Calculated properties

Compound, Symmetry, Theory, Result
Ti2VGaC, P4/mmm, r2SCAN, distance to the convex hull 70 meV per atom; cohesive energy per atom 5.53 eV per atom; electronic density of states at the Fermi level N(E_F) 0.26 per eV per atom; band-structure Sommerfeld coefficient γ_band 3.10 mJ/(mol K²); density 5.52 g/cc
CrIrTe, Cmcm, r2SCAN+rVV10, distance to the convex hull 84 meV per atom; cohesive energy per atom 4.89 eV per atom; electronic density of states at the Fermi level N(E_F) 0.46 per eV per atom; band-structure Sommerfeld coefficient γ_band 3.27 mJ/(mol K²); density 10 g/cc; heat of formation with spin-orbit effects included -0.267 eV per atom
PdAgZn2, P2/m, r2SCAN, distance to the convex hull 36 meV per atom; cohesive energy per atom 2.78 eV per atom; electronic density of states at the Fermi level N(E_F) 0.29 per eV per atom; band-structure Sommerfeld coefficient γ_band 2.72 mJ/(mol K²); density 9.73 g/cc
Ir12Co2Ni, I4/m, PBEsol+DMFT, γ 66.50 mJ/(mol K²)